Computed values

| Compound | Space group | Case | Functional | Result |
|---|---|---|---|---|
| tetragonal BaMoCoP₂ | I4̄m2 | - | r2SCAN | quadrupole coupling size (Mo) 2.31 MHz; highest NQR line (Mo) 0.692 MHz; field gradient Vzz (Co) 4.76 ×10²¹ V/m²; field gradient's asymmetry (Co) 0.06; quadrupole coupling size (Co) 48.3 MHz; highest NQR line (Co) 10.3 MHz |
| tetragonal Y₃Ag₂Ga | P4/mmm | - | r2SCAN | resistivity times mean free path along worst axis 23.5 ×10⁻¹⁶ Ω m² |
| Y2Pd2Ga3 | C2/m | - | r2SCAN | plasma frequency 3.99 eV; rms Fermi velocity 5.00 ×10⁵ m/s; resistivity times mean free path 17.2 ×10⁻¹⁶ Ω m²; lowest plasma frequency 3.28 eV; highest plasma frequency 4.31 eV; resistivity times mean free path along best axis 14.7 ×10⁻¹⁶ Ω m² |
| orthorhombic MgMnHfSe₄ | Imma | temperature: 300 K | r2SCAN | lattice thermal conductivity (a) 1.8 W/(m K); lattice thermal conductivity (b) 2.8 W/(m K); lattice thermal conductivity (c) 1.8 W/(m K) |